First-principles data

LiTaO3, O migration by the vacancy mechanism, rhombohedral, charge +2 by RPA+ on r²SCAN's orbitals (remark: not checked against measurements) -> migration energy for a nearest-neighbour jump of 2.72 Å 0.98 eV